Within r2SCAN+U, Fe₂O(BO₃) warwickite (#14) is found to have a largest sphere-integrated spin magnetic moment of 3.95 μ_B and an energy difference E_non-AM − EAM between the most stable non-altermagnetic and altermagnetic orders of -0.6 meV per magnetic atom.
BaSr₂Tl₃S₃Cl₃ (#8) (-1% biaxial strain in the (001) plane) was studied in PBEsol, where its average volume per atom equals 30.6 Å3/atom.
Within r2SCAN, LaTiIr₂Zn intermetallic (#119) is found to have a bulk elastic modulus of 139 GPa.
A (310)-oriented surface of Sr₂LaCu₂GaO₇ (#46) (top layer Cu, then Ga, from the bulk band edges) was studied in HSE06, where its VBM depth below vacuum equals 5.18 eV.
Within r2SCAN, the sodium barium tantalum oxide Na₂BaTa₂O₇ (#139) is found to have an effective mass of electrons of 0.48 m₀.
Within r2SCAN+U, ZnCrRhO4 (Imma) is found to have an average volume per atom of 10.7 Å3/atom.
ordered In₀.₅Al₀.₅P (#122) was studied in r2SCAN, where its bulk-to-shear modulus ratio equals 1.87, its vl equals 6.07 km/s, its transverse speed of sound equals 3.39 km/s, its average sound velocity equals 3.77 km/s, its Debye temperature equals 396 K and its minimum phonon thermal conductivity equals 0.89 W/m·K.
Within r2SCAN+rVV10, the hafnium oxide (11-1) [P2₁/c]/HgCdTe₂(001) [P-4m2] [zincblende (100)] interface is found to have a work of separation W_sep of 0.363 J/m^2, a smallest cross-interface atomic separation of 2.56 Å and an interfacial dipole of 0.0169 eV.
Mn2Fe3Cr(PO4)6 (P1) was studied in r2SCAN+U, where its energy above the hull (EAH) equals 49 meV atom⁻¹ and its density equals 3.45 g/cm3.
DyIrIn (P-62m) was studied in r2SCAN, where its volume-normalized absorption cross section of a small nanosphere in water (400–700 nm) equals 15 μm²/μm³ and its volume-normalized absorption cross section of a small nanosphere in water (700–1350 nm) equals 5.5 μm²/μm³.
Within HSE06, CuInTiSe3 (Cmcm) is found to have a calculated smallest direct band-gap energy Eg,dir of 0.21 eV, a calculated fundamental gap including spin–orbit effects of 0.15 eV and a calculated minimum vertical band gap in the presence of SOC of 0.20 eV.
Within r2SCAN, the indium copper gallium oxide In₂CuGa₃O₆ (#12) (-3% biaxial strain in the (001) plane) is found to have a wavenumber of the lowest-lying optical phonon at the Brillouin zone centre (negative if imaginary) of 57.22 cm^-1.
The 121Sb Mössbauer resonance in nickel indium antimonide Ni₉InSb₂ (#123) was studied in r2SCAN, where its isomer shift (IS) at the Sb site relative to InSb equals 2.91 mm/s, its e²qQ for Sb equals -0.07 mm/s, its principal EFG component Vzz at the Sb site equals 0.171 ×10²¹ V/m² and its ηQ(Sb) equals 0.00.
the thallium silver manganese chloride TlAgMnCl₄ (#11) was studied in r2SCAN + SOC, where its magnetocrystalline anisotropy energy per unit volume equals 0.023 MJ/m³ and its magnetocrystalline energy equals 0.026 meV per magnetic atom.
Within r2SCAN, the lithium protactinium sulfide Li₄PaS₄ (#12) is found to have a calculated smallest direct band-gap energy Eg,dir of 0.83 eV and a calculated fundamental gap including spin–orbit effects of 0.70 eV.
K₂SnAs₂S₆ (#147) (at 600 K) was studied in r2SCAN+rVV10, where its upper cut-off frequency enclosing 50% of the integrated spectral thermal conductivity κ(ω) equals 37 cm^-1 and its upper cut-off frequency enclosing 90% of the integrated spectral thermal conductivity κ(ω) equals 112 cm^-1.
Within r2SCAN with HSE06 band edges, Ba vacancy in BaZn2(AsO4)2 (P21/c) (in the growth that favours it most) is found to have a charge-state +1 formation energy (EF at the VB maximum) of 4.03 eV, a charge-state -1 formation energy (EF at the VB maximum) of 5.52 eV and a charge-state -2 formation energy (EF at the VB maximum) of 7.65 eV.
La₃Zn₂ intermetallic (#139) was studied in vdW-DF3-opt2, where its electronic density of states near the Fermi level (within about 0.2 eV) equals 1.057 states/eV per atom.
D019 Ti₃In (#194) was studied in r2SCAN-L, where its electronic density of states near the Fermi level (within about 0.2 eV) equals 0.941 states/eV per atom.
ordered GaP₀.₈Sb₀.₂ (#119) (on the lattice of Ga5As4Sb) was studied in MACE-MPA-0 (machine-learned potential), where its wavenumber of the lowest-lying optical phonon at the Brillouin zone centre (negative if imaginary) equals 57.61 cm^-1.
Within r2SCAN+U+rVV10, the rubidium lead vanadium bromide RbPbVBr₆ (#5) is found to have a mh* (∥ b) of 1.7 m₀, a hole effective mass along a direction 16° from [101] of 3.5 m₀ and a hole effective mass along a direction 13° from [10−1] of 5.0 m₀.
Within DD-PBE0, ordered Sn₀.₁Si₀.₃Ge₀.₆ (#8) (at 4 GPa) is found to have a calculated band gap of 0.64 eV.
the potassium silver hafnium fluoride KAgHfF₆ (#149) was studied in r2SCAN, where its mean high-frequency relative permittivity equals 2.051, its static refractive index n(0) averaged over directions equals 1.432 and its birefringence (ne − no) equals -0.066.
Ga₄AlN₃As₂ (#8) was studied in PET-OMAD-S (machine-learned potential), where its average volume per atom equals 14.9 Å3/atom.